At the r²SCAN level, K₄Te₂(CO₃) (P3̄m1) shows a unit cell volume of 541.0 Å³, a number of formula units Z of 2 and a volume per atom of 27.05 Å³.

At the PET-MAD-S 1.6 (machine-learned potential) level, Nb4MoGe3 (I4/mcm) shows a unit cell volume of 522.9 Å³ and a number of atoms in the cell of 32.

At the r2SCAN+rVV10 level, CrGeV₂O₆ (R3) shows a unit cell volume (hexagonal axes, Z = 3) of 294.6 Å³.

At the HSE level, KSrSb (P4/nmm) shows a unit cell volume (6 atoms) of 266.1 Å³.

At the r²SCAN level, Cs3Rb3Au2Br4 (C2/m) shows a unit cell volume (24 atoms) of 1085 Å³ and a volume per atom of 45.20 Å³.

At the r²SCAN level, ZrOsB (I4₁md) shows a unit cell volume (12 atoms) of 178.4 Å³ and a volume per atom of 14.87 Å³.

According to MACE-MPA-0 (machine-learned potential), Al2SbAs (R3m) has a unit cell volume (hexagonal axes) of 633.6 Å³, a number of formula units Z of 6 and a volume per atom of 26.40 Å³.

At the GGA-PBEsol level, ordered Sn₀.₆Si₀.₄ (R3m) shows a unit cell volume (hexagonal axes, 30 atoms) of 852.9 Å³.